r²SCAN+rVV10 run on 1T-HfSe2 (P-3m1), +4.5% uniaxial strain along [1-100] finished: mean electron effective mass = 0.48 electron masses
r²SCAN run on Si6Ta3V7 (P-62m) finished: site moments (Ta) = 0.04 μB